1. cubic perovskite silver niobate: BLYP unit cell volume (5 atoms) 65.52 Å³
2. MoIrSi (Pnma): DFT-r2SCAN unit cell volume 169.3 Å³, number of formula units Z 4
3. Pt3S2SeOTe2 (Cm): DFT-PBEsol unit cell volume (18 atoms) 348.8 Å³, volume per atom 19.38 Å³
4. AuGeP (R3m): DFT-r2SCAN unit cell volume (hexagonal axes, Z = 3) 195.8 Å³, volume per atom 21.76 Å³
5. BiMoN3 (Ama2): DFT (LDA) unit cell volume (Z = 4) 297.1 Å³
6. Cr3Te4 (C2/m): MACE-MPA-0 (machine-learned potential) unit cell volume (Z = 2) 349.2 Å³, volume per atom 24.94 Å³
7. AuInSn2 (P4mm): DFT-HSE06 (remark: doubtful: it relaxed to a cell whose proportions differ from the given one's by over 8%) unit cell volume 96.02 Å³, number of atoms in the cell 4, volume per atom 24.00 Å³
8. Zr2Ti3VN8 (Cm): r2SCAN+D3(BJ) unit cell volume 282.2 Å³, number of formula units Z 2, volume per atom 10.08 Å³